Computed values

Calculations on ScInCrO$_{6}$ (scandium indium chromium oxide) (#42) with DFT (LDA) (remark: doubtful: it includes the strain energy of another functional's geometry) yield an energy of mixing from In2CrO6 and Sc2CrO6 in the I-42m structure of 19.94 meV/atom. With BLYP, we obtain for RuPtCuAl6 (P4mm) a density of states within about 0.2 eV of the Fermi level of 0.386 states/eV per atom. Calculations on a N$_{O}$ center in MgGa$_{2}$O$_{4}$ (magnesium gallate) (#91) (8d: 0.26, 0.49, 0.99) with DFT-HSE06 yield a transition level above valence band (+1/0) of 1.21 eV, a transition level below conduction band (+1/0) of 3.55 eV, a transition level above valence band (0/-1) of 2.46 eV and a transition level below conduction band (0/-1) of 2.29 eV. With DFT-HSE06, we obtain for C$_{8}$H$_{18}$BBr$_{2}$NO$_{2}$ (#2) a theoretical least direct gap of 5.77 eV and a theoretical band gap with spin-orbit coupling of 5.73 eV. With DFT-r2SCAN, we obtain for Ti$_{2}$PtNiGe$_{2}$ (titanium platinum nickel germanide) (#115) a volume of 16.2 Å³/atom. With DFT-r2SCAN, we obtain for Sc$_{2}$Hf$_{2}$O$_{7}$ (scandium hafnium oxide) (#12) a hole mass (harmonic mean over directions) of 2.010 m_e. With r2SCAN+rVV10, we obtain for (H3O)2HfF6 (C2/c) a nearest neighbours (O–H) of 1.01 Å, a nearest neighbours (H–F) of 1.44 Å and a nearest neighbours (Hf–F) of 2.02 Å. Calculations on glassy Ge$_{26}$Si$_{7}$P$_{14}$Te$_{53}$ with DFT-r2SCAN (remark: a learned potential made the glass) yield a static dielectric constant of 23.789.